At the r2SCAN+rVV10 level, BaCd2Sb2 in P-3m1 shows a computed electronic band gap of 0.26 eV. At the r2SCAN+rVV10 level, LiBaSb in P6_3/mmc shows a formation energy of -1.15 eV atom⁻¹. According to PET-OMat-S (machine-learned potential), Ba2AgSb in R3m has a lowest zone-center optical phonon frequency (negative if imaginary) of 44.43 cm^-1. According to r2SCAN+rVV10, WNi4Al3 in I4/mmm has a mean atomic volume of 12.2 Å³/atom. At the r2SCAN+U level, lithium vanadyl silicate in P4/nmm shows an average Bader charge of Li of 0.91 e, an average Bader charge of V of 2.16 e, an average Bader charge of Si of 3.31 e and an average Bader charge of O of -1.46 e. At the r2SCAN meta-GGA level, La4YAg in P4/mmm shows an imaginary part of the interband dielectric function at 0.5 eV of 59, an imaginary part of the interband dielectric function at 0.75 eV of 40, an imaginary part of the interband dielectric function at 1 eV of 40, an imaginary part of the interband dielectric function at 1.25 eV of 35, an imaginary part of the interband dielectric function at 1.5 eV of 31 and an imaginary part of the interband dielectric function at 2 eV of 20. At the r2SCAN+rVV10 level, EuI2F in P6_3/mmc shows a DOS at the Fermi level (SOC included) of 1.34 per eV per atom. At the r2SCAN+rVV10 level, HfNTe in Pmmn shows an imaginary part of the interband dielectric function at 0.5 eV of 0.76, an imaginary part of the interband dielectric function at 0.75 eV of 0.70, an imaginary part of the interband dielectric function at 1 eV of 1.2, an imaginary part of the interband dielectric function at 1.25 eV of 1.3, an imaginary part of the interband dielectric function at 1.5 eV of 0.88 and an imaginary part of the interband dielectric function at 2 eV of 0.42. At the r2SCAN meta-GGA level, the NbW3 (331) surface in Fm-3m shows an E_surf of 3.50 J m-2. At the Boltzmann equation in r2SCAN level, Cu2GaAlSe4 in I-4 (temperature: 300) shows an average lattice thermal conductivity at room temperature (r2SCAN) of 7 W/(m K), a κ_lat along the lowest-conductivity axis (T = 300 K, BTE, r²SCAN) of 6.94 W/(m K), a ratio of maximum to minimum directional lattice thermal conductivity at room temperature from the Boltzmann transport equation with the r2SCAN functional of 1.02, an average frequency-normalised phonon linewidth at room temperature (Boltzmann transport, r2SCAN) of 1.70 % and a r2SCAN BTE coherent share of κ_lat at room temperature of 1.45 %. According to r2SCAN+U, Li5Ni5Co2O12 in C2 has a net magnetic moment μ of 0.38 μB per atom. At the r2SCAN + spin-orbit coupling level, SrTeF6 in C2/m shows an electronic band gap at the r2SCAN+SOC level of 3.80 eV.